First-principles data

| Compound | Symmetry | Method | Remark | Result |
|---|---|---|---|---|
| Ag5Au4Sb | #2 | r2SCAN meta-GGA | - | enthalpy of formation -0.02 eV per atom |
| BaCu2Ga2Al | Cmcm | r2SCAN meta-GGA | - | electric field gradient V_zz at Al 1.15 ×10²¹ V/m²; electric field gradient asymmetry η at the aluminum nucleus 0.75; magnitude of the Al quadrupole coupling constant 4.08 MHz; highest zero-field quadrupole resonance frequency of the Al nuclei 1.12 MHz |
| ZrCuInAl | #47 | PET-MAD-S 1.6 (machine-learned potential) | - | frequency of the lowest Γ-point optical mode (negative values denote imaginary frequencies) 91.08 cm^-1 |
| amorphous Si68P26Y6 oxide | - | r2SCAN+rVV10 | a learned potential made the glass | density (d) 2.473 g cm⁻³; E-modulus 60.226 GPa; average coordination number of the cations 4.143; average bond length d_avg 1.652 Å; E_form -2.819 eV per atom |
| Mn3Sn2S2 | #166 | r2SCAN meta-GGA | - | absolute value of the spin moment μ_S at the Mn site (SOC included) 3.41 Bohr magnetons; absolute value of the spin moment μ_S at the Sn site (SOC included) 0.19 Bohr magnetons; total m_s (with SOC) 10.11 μB per formula unit |
| a-As50S32P9Sb9 | - | r2SCAN+rVV10 | a learned potential made the glass | vibrational specific heat (harmonic, T = 500 K) 0.393 J g⁻¹ K⁻¹; vibrational specific heat (harmonic, T = 600 K) 0.396 J g⁻¹ K⁻¹ |
| Lu2Se2S | Immm | AMSET without the carriers' screening of phonons (r2SCAN's bands fitted to HSE06's, with spin-orbit coupling) | - | hole mobility at 600 K (AMSET) 17 cm² V⁻¹ s⁻¹; maximum p-type power factor at 600 K from AMSET 4.0 μW/(cm K²); AMSET thermopower at 600 K for 10¹⁹ cm⁻³ hole doping 283 μV/K; ZT_max (p-type, T = 600 K, κ_ph assumed) 0.16; hole mobility μ_h at 600 K along the second-highest-mobility axis (AMSET) 13 cm² V⁻¹ s⁻¹; hole POP scattering rate at 600 K (undoped crystal) 220.7 per ps |
| C3H7N2NaO5 | P212121 | r2SCAN+rVV10 | - | valence-band separation E_v1 − E_v2 0.00 eV |